DFT results

## lithium scandium indium chloride LiScIn2Cl6 (Fm-3m, no. 225)
r²SCAN+rVV10 results
highest NQR line (Cl): 4.32 MHz

## 4H-aluminum nitride, evaluated at temperature T = 300 K
r²SCAN results
lattice thermal conductivity within one 100 nm grain (a): 93 W/(m K)
lattice thermal conductivity within one 100 nm grain (b): 93 W/(m K)
lattice thermal conductivity within one 100 nm grain (c): 68 W/(m K)

## cesium silver protactinium telluride Cs2Ag2PaTe4 (C2/m, no. 12)
r²SCAN+rVV10 results
magnetic moment: 0.00 μB/atom

## film of Na(111) on HfSe2(0001)
r²SCAN+rVV10 results
shortest distance across: 2.90 Å
interface dipole: -2.39 eV

## silver mercury chloride AgHgCl4 (P2_1/c, no. 14)
r²SCAN+rVV10 results
remark: may be too low, without LO-TO splitting
highest phonon frequency: 339 cm-1

## Au3As2F18 (P2_1/c, no. 14)
r²SCAN+rVV10 results
electron mass within layers: 13 m_e
electron density of states mass: 15 m_e
effective density of conduction states at 300 K: 1.5e+21 per cm³
distance to the next conduction band of its spin: 0.57 eV
hole density of states mass: 20 m_e
effective density of valence states at 300 K: 2.3e+21 per cm³

## Ca3IrO6 (P21/c), (010) surface, ending in O over O
r²SCAN results
surface energy: 1.26 J/m2

## intermetallic BaPd4Ga4 (I4/m, no. 87)
r²SCAN results
width of hyperbolic range: 0.00 eV
mean interband ε2 from 800 to 2500 nm: 42

## intermetallic La9ScSn2 (P4/mmm, no. 123)
r²SCAN results
remark: metallic, and in good metals electrons carry most of the heat
bulk over shear modulus: 1.67
longitudinal sound speed: 3.14 km/s
transverse sound speed: 1.81 km/s
mean sound speed: 2.01 km/s
Debye temperature: 186 K
minimum lattice thermal conductivity: 0.37 W/(m K)

## lead tin sulfide Pb3SnS4 (P2_1/m, no. 11), (010) face, 4.1 Å thick
GGA-PBEsol results
surface electron affinity: 3.20 eV

## Al2In2N3P (Cm, no. 8)
GGA-PBEsol results
remark: without LO-TO splitting
highest zone-center phonon: 671 cm-1

## LuSeO3F (P2_1/m, no. 11), H_i center
r²SCAN with HSE06 band edges results
emission width at 300 K (hole capture at charge 0): 0.80 eV

## nickel copper boride Ni2CuB (C2/m, no. 12)
r²SCAN results
elastic constant (C11): 361 GPa
elastic constant (C12): 166 GPa
elastic constant (C13): 143 GPa
elastic constant (C22): 238 GPa
elastic constant (C23): 197 GPa
elastic constant (C33): 282 GPa

## Sn2Ag3Si3P6 (I-43m, no. 217), XPS Si 2p signal, reference: silicon, in space group 227
r²SCAN results
binding energy from the valence band top: 100.75 eV
binding energy shift: 1.96 eV
initial state part of the shift: 1.97 eV
screening part of the shift: -0.01 eV

## silver hafnium chloride Ag2HfCl6 (R-3, no. 148)
PET-MAD-S 1.6 (machine-learned potential) results
elastic constant C44: 6.41 GPa
Poisson's ratio (Hill average): 0.319
longitudinal speed of sound in a polycrystal: 2.381 km/s
transverse speed of sound in a polycrystal: 1.227 km/s
elastic Debye temperature: 139.3 K

## As2Te2Se (R-3m, no. 166), valence-band holes
HSE06+SOC results
highest power factor over relaxation time (300 K): 22 ×10¹⁰ W/(m K² s)
highest power factor over relaxation time (600 K): 60 ×10¹⁰ W/(m K² s)